Simulation summary

compound	space group	case	theory	remark	result
ScInSeS	No. 160	-	r2SCAN meta-GGA	signs depend on the cell's orientation	piezoelectric modulus e15 0.61 C/m²; piezoelectric modulus e22 -0.05 C/m²; piezoelectric modulus e31 1.64 C/m²; piezoelectric modulus e33 3.66 C/m²
La₄IrGe₂	No. 12	-	r2SCAN meta-GGA	-	D(EF) 0.85 per eV per atom
SrCoAs₂O₇	No. 14	-	r2SCAN+U	-	magnetic moment per atom 0.00 μ_B/atom
AlGaIn6N6Sb2	Cm	-	r2SCAN meta-GGA	-	volume per atom 17.9 Å³ per atom
ordered Ga₀.₇₅Al₀.₂₅P₀.₃₇₅As₀.₆₂₅	No. 6	V_As[0] (site 1 of 5), supercell of 32 atoms	HSE06 hybrid DFT	-	calculated energy gap between occupied and unoccupied states 0.000 eV
La₂NiAgZn	No. 11	-	r2SCAN meta-GGA	-	volume per atom 23.6 Å³ per atom
NiPtCu6	I4mm	1 + 1 superlattice	DFT-LDA	-	mean density of states in a window of roughly ±0.4 eV centred on EF 0.423 states/eV per atom
Ti₂Pd₃(010) slab	No. 63	4.7 Å thick layer	optPBE-vdW	doubtful: it includes the strain energy of another functional's geometry	surface energy σ 1.64 J m⁻²
BaCe₂Si₂S₈	No. 9	-	r2SCAN+rVV10	-	n(S 3p) per atom summed over filled states 4.7; occupied S 3p band centre relative to the VBM -3.16 eV
glassy GeSiSe (atomic ratio Ge:Si:Se = 25:11:64)	-	-	r2SCAN+rVV10	a learned potential made the glass	site-averaged Ge Born charge 2.23 e; site-averaged Se Born charge -1.26 e; site-averaged Si Born charge 2.32 e
Cs₂CdGeS₄	No. 70	-	r2SCAN+rVV10	-	n(Cs 5p) per atom summed over filled states 6.0; occupied Cs 5p band centre relative to the VBM -7.89 eV; n(Cd 4d) per atom summed over filled states 10; occupied Cd 4d band centre relative to the VBM -7.60 eV; n(Ge 4s) per atom summed over filled states 1.2; occupied Ge 4s band centre relative to the VBM -9.61 eV
BaLiSi	No. 194	-	DFT (PBEsol)	-	E_form -0.18 eV per atom
TbHo₃S₆	No. 11	Zr_Tb, growth conditions giving the lowest defect formation energy	r2SCAN with HSE06 band edges	further charges may be stable	formation energy (charge +1, Fermi level at VBM) -0.68 eV; formation energy (charge 0, Fermi level at VBM) 0.81 eV; formation energy (charge -1, Fermi level at VBM) 3.23 eV
In₃O₃N	No. 166	-	r2SCAN meta-GGA	-	magnitude of the N quadrupole coupling constant 1.40 MHz; maximum nitrogen nuclear quadrupole resonance (NQR) frequency 1.05 MHz
AgZn₄Al	No. 15	-	r2SCAN meta-GGA	-	volume per atom 15.4 Å³ per atom
SrCa₂YPt	No. 123	-	r2SCAN meta-GGA	-	main component Vzz of the EFG tensor at Sr 1.62 ×10²¹ V/m²; EFG asymmetry parameter η at the Sr site 0.00; magnitude of the Sr quadrupole coupling constant 12.0 MHz; maximum strontium nuclear quadrupole resonance (NQR) frequency 2.00 MHz; main component Vzz of the EFG tensor at Ca -5.38 ×10²¹ V/m²; EFG asymmetry parameter η at the Ca site 0.06
LiSrSmS₃	No. 12	-	HSE06 hybrid DFT	4f levels left out	calculated VBM–CBM gap 2.46 eV
Li₂In₂SiSe₆	No. 9	Sn_In, Wyckoff position 4a (0.02, 0.4, 0.31)	r2SCAN+rVV10 with HSE06 band edges	-	zero-phonon line for hole capture in charge state 0 1.57 eV; relaxation energy for hole capture in charge state 0 0.57 eV; average phonon energy for hole capture in charge state 0 21 meV; lower-bound Huang-Rhys factor for capture of a hole by the defect with charge 0 27.8; classical barrier height Eb for nonradiative h⁺ capture at q = 0 0.43 eV; peak photon energy emitted if hole capture by the 0 charge state is radiative 1.00 eV
SrPb2P2	R-3m	-	r2SCAN+rVV10	-	main component Vzz of the EFG tensor at Sr 0.00 ×10²¹ V/m²; main component Vzz of the EFG tensor at Pb -12.5 ×10²¹ V/m²; EFG asymmetry parameter η at the Pb site 0.00; main component Vzz of the EFG tensor at P -2.51 ×10²¹ V/m²; EFG asymmetry parameter η at the P site 0.00
BiSnBS₄	No. 4	conduction electrons	HSE06 + SOC	-	thermopower at 600 K for a doping level of 1e+18 cm⁻³ -735 uV/K; thermopower at 600 K for a doping level of 1e+19 cm⁻³ -536 uV/K; thermopower at 600 K for a doping level of 1e+20 cm⁻³ -339 uV/K; thermopower at 600 K for a doping level of 1e+21 cm⁻³ -151 uV/K
Sr2Ag3AuSn4	P-4m2	-	r2SCAN meta-GGA	-	n(Ag 4d) per atom summed over filled states 9.8; centre of gravity of the occupied Ag 4d states with respect to the Fermi energy -5.23 eV; n(Au 5d) per atom summed over filled states 9.7; centre of gravity of the occupied Au 5d states with respect to the Fermi energy -4.77 eV; n(Sn 5s) per atom summed over filled states 1.6; centre of gravity of the occupied Sn 5s states with respect to the Fermi energy -7.33 eV
Cd₂MnSnO₆	No. 146	-	r2SCAN meta-GGA	-	E_form -1.68 eV per atom
Sc₄Ni₇Ge₆	No. 229	-	r2SCAN meta-GGA	-	absorption cross section per particle volume (C_abs/V) for a small sphere immersed in water, 400 to 700 nm 17 μm²/μm³; absorption cross section per particle volume (C_abs/V) for a small sphere immersed in water, 700 to 1350 nm 4.9 μm²/μm³
Sr2CuAu4Al3	P-4m2	-	r2SCAN meta-GGA	-	average Bader charge of Sr 1.43 e; average Bader charge of Cu 0.03 e; average Bader charge of Au -1.90 e; average Bader charge of Al 1.57 e